Simulation summary

monoclinic Zr9O (space group C2/m) was studied in DFT-PBEsol, where its cell volume V equals 410.4 Å³, its number of formula units Z equals 2 and its volume per atom equals 20.52 Å³.